Simulation summary

r2SCAN meta-GGA gives YPaZr2O8 (I-4) a density of 7.14 g cm⁻³, a decomposition energy ΔEd (compound minus competing phases) of 38 meV atom⁻¹ and an E_coh of 7.56 eV/atom.

DFT (PBEsol) gives trigonal NiRh5 (No. 164) a density of 12.13 g cm⁻³, an avg. NN distance rNN of 2.605 Å, an a-axis lattice constant of 2.657 Å, a c-axis lattice parameter of 12.83 Å and an average Ni-site bond length (12 nearest neighbors) of 2.605 Å.

r2SCAN meta-GGA gives tetragonal W7Ge3 (No. 129) (spin-restricted) a density of 16.16 g cm⁻³, an E_coh of 6.67 eV/atom and a DOS at EF of 0.312 per eV per atom.

r2SCAN+rVV10 predicts that glassy La0.54Hf0.46O1.73 (remark: a learned potential made the glass) has a density of 7.439 g cm⁻³, an elastic modulus of 96.316 GPa, an average cation CN of 6.477, a mean bond length of 2.319 Å and a formation energy per atom of -3.743 eV/atom.

r2SCAN+U+rVV10 gives MgMn4Cr2O12 (C2) a density of 4.42 g cm⁻³.

r2SCAN+rVV10 gives hexagonal UHBr2 (No. 194) a density of 6.91 g cm⁻³.

r2SCAN meta-GGA gives rhombohedral TiCoO3 (No. 161) a density of 5.05 g cm⁻³, a decomposition energy ΔEd (compound minus competing phases) of 25 meV atom⁻¹ and an E_coh of 6.04 eV/atom. When TiCoO3 (R-3) is measured, the density is 5 g/cm³.

r2SCAN meta-GGA gives cubic BiRuTa (No. 216) a density of 13.26 g cm⁻³, an avg. NN distance rNN of 2.713 Å, an a-axis lattice constant of 6.266 Å and an average Bi-site bond length (4 nearest neighbors) of 2.713 Å.

r2SCAN meta-GGA gives tetragonal Ga3Co (No. 136) a density of 7.28 g cm⁻³, an E_coh of 3.50 eV/atom and a DOS at EF of 0.197 per eV per atom.

r2SCAN meta-GGA predicts that rhombohedral Ti2Se3 (No. 148) has a density of 5.38 g cm⁻³.

r2SCAN+rVV10 gives monoclinic ReLaO4F2 (No. 14) a density of 6.48 g cm⁻³ and an E_coh of 6.11 eV/atom.

r2SCAN+rVV10 predicts that cubic Cd3S2Cl2 (No. 199) has a density of 4.72 g cm⁻³, a decomposition energy ΔEd (compound minus competing phases) of 74 meV atom⁻¹ and an E_coh of 2.79 eV/atom.